{"compound": "Ir5La2P3", "space_group": "Ibam, No. 72", "method": "r²SCAN", "real part of the dielectric constant at a wavelength of 633 nm": 1.5, "imaginary permittivity ε″ at 633 nm": 19}
{"compound": "VAlSbO6", "space_group": "P42nm, No. 102", "method": "r2SCAN+U", "B/G ratio": 1.73, "longitudinal sound velocity v_L [km/s]": 8.80, "shear wave velocity [km/s]": 5.03, "Debye-averaged speed of sound [km/s]": 5.58, "characteristic Debye temperature Θ [K]": 770, "minimum lattice thermal conductivity [W m⁻¹ K⁻¹]": 2.2}
{"compound": "Al2Fe3Ge", "space_group": "P63/mmc, No. 194", "method": "r²SCAN", "free-carrier plasma energy without interband screening [eV]": 2.22, "lowest-energy plasmon [eV]": 19.03, "solar absorptance α_s (opaque) [%]": 47, "daylight transmittance of a 10 nm film [%]": 19, "hyperbolic bandwidth [eV]": 0.00, "average imaginary part of the interband relative permittivity (800–2500 nm)": 30}
{"compound": "MgTa2O6 (magnesium tantalate)", "space_group": "Pbcn, No. 60", "system": "Ta self-interstitial, optimal growth conditions for forming the defect", "method": "r2SCAN with HSE06 band edges", "remark": "further charges may be stable", "defect formation energy ΔH_D,q (q = -1, E_F = E_V) [eV]": 9.99, "defect formation energy ΔH_D,q (q = -2, E_F = E_V) [eV]": 15.16, "defect formation energy ΔH_D,q (q = -3, E_F = E_V) [eV]": 20.29}
{"compound": "Ga2Ta3N(001) surface", "space_group": "P4132, No. 213", "system": "film thickness 7.0 Å", "method": "r2SCAN+rVV10", "DOS within ~0.2 eV of E_F [states/eV per atom]": 0.504}
{"compound": "LiCl·H2O", "space_group": "Cmcm, No. 63", "system": "conduction-band electrons", "method": "HSE06 with spin–orbit coupling", "(PF/τ)_max (300 K) [×10¹⁰ W/(m K² s)]": 2.9, "(PF/τ)_max (600 K) [×10¹⁰ W/(m K² s)]": 7.9, "(PF/τ)_max (900 K) [×10¹⁰ W/(m K² s)]": 14}
{"compound": "Al4CuCo3(211) surface", "space_group": "Im-3m, No. 229", "method": "r²SCAN", "work function Φ [eV]": 4.57}
{"compound": "TaHfN2(10-10) surface", "space_group": "P-3m1, No. 164", "system": "film thickness 10.3 Å", "method": "r2SCAN+SOC", "theoretical electronic band gap [eV]": 0.00}